Q: What does r²SCAN+rVV10, harmonic, at constant volume give for LaNi2GeSb [P4/nmm, #129]?
A: The harmonic heat capacity at 298 K by r2SCAN is 118.5 J/(mol K).

Task: estimate the r²SCAN, harmonic, at constant volume result for orthorhombic Sc2W3O12.
Answer: harmonic heat capacity at 298 K by r2SCAN 314 J/(mol K)

Q: What does r²SCAN+rVV10, harmonic, at constant volume give for Sc2SbTe [P63/mmc]?
A: The harmonic heat capacity at 298 K by r2SCAN is 94.8 J/(mol K).

Task: estimate the r²SCAN, harmonic, at constant volume result for BaAl2O(BO3)2 [R32, #155].
Answer: harmonic heat capacity at 298 K by r2SCAN 187 J/(mol K)

Q: What does r²SCAN+rVV10, harmonic, at constant volume give for MgBe2Te2Se [P3m1, #156]?
A: The harmonic heat capacity at 298 K by r2SCAN is 128.4 J/(mol K).

Q: What does r²SCAN+D4, harmonic, at constant volume give for GaGeSe [R-3m, #166]?
A: The harmonic heat capacity at 298 K by r2SCAN is 69.9 J/(mol K).

Q: What does r²SCAN+rVV10, harmonic, at constant volume give for Th2BI2 [R-3m]?
A: The harmonic heat capacity at 298 K by r2SCAN is 118.0 J/(mol K).

Task: estimate the r²SCAN, harmonic, at constant volume result for CaNiCo2O6 [Cm, #8].
Answer: harmonic heat capacity at 298 K by r2SCAN 172 J/(mol K)